DFT results

formula, symmetry, method, result, observed
silver platinum chloride Ag2PtCl6, "R-3, rhombohedral", r2SCAN+rVV10, density 5.20 g/cm³; energy above competing phases -64 meV/atom; cohesive energy 2.95 eV/atom, -
lithium boride LiB3, "P4/mbm, tetragonal", DFT-r2SCAN, magnetic moment 0.00 μB per atom, -
Sr3ZnTa2O9, P-3m1, DFT-r2SCAN, density-of-states mass of the electrons 0.88 mₑ; electron mass in the lightest direction 0.76 mₑ; electron mass in the heaviest direction 1.24 mₑ; electrons' distance to the next band at their edge 0.19 eV; density-of-states mass of the holes 8.19 mₑ; hole mass in the lightest direction 0.97 mₑ, -
Hf2SnS6, P-31m, DFT-PBE, density 4.51 g/cm³; energy above competing phases 55 meV/atom; cohesive energy 4.94 eV/atom, -
strontium hydride SrH2, "Fm-3m, cubic", DFT-HSE06, formation energy -0.58 eV per atom, SrH2 (Pnma): formation enthalpy -180.5 kJ/mol (298 K)
lutetium ruthenium carbide Lu2RuC2, "Pnma, orthorhombic", DFT-PBE, formation energy -0.36 eV per atom, -
Sc2O, I41/amd, DFT-r2SCAN, phonon-limited resistivity at 300 K along the best direction in r2SCAN 40.18 μΩ cm; ratio of the highest to the lowest resistivity by direction in r2SCAN 1.58; phonon-limited resistivity at 77 K by Ziman's formula in r2SCAN 4.89 μΩ cm; rise of the phonon-limited resistivity with temperature at 300 K in r2SCAN 0.41 % per K; Drude lifetime of the electrons at 300 K in r2SCAN 13.7 fs; plasma energy in r2SCAN 2.59 eV, -
Cs2AgAlAs2, Ibam, r2SCAN+rVV10, density 5.34 g/cm³; cohesive energy 3.01 eV/atom, -
barium molybdenum tungsten oxide Ba2MoWO8, "I-4, tetragonal", DFT (LDA), formation energy -2.89 eV per atom, -
calcium molybdenum boride CaMo2B6, "P6/mmm, hexagonal", DFT-PBE, volume 9.7 Å³ per atom, -
ThMnCoSi2, I4/mmm, DFT-r2SCAN, volume 16.8 Å³ per atom, -
lithium europium nitride LiEu2N, "R-3m, rhombohedral", DFT-r2SCAN, largest atomic moment 6.63 μB; magnetisation 1.68 T; size of the spin polarisation at Fermi level 76 %; lead of parallel spins over the best other order 16 meV per magnetic atom, -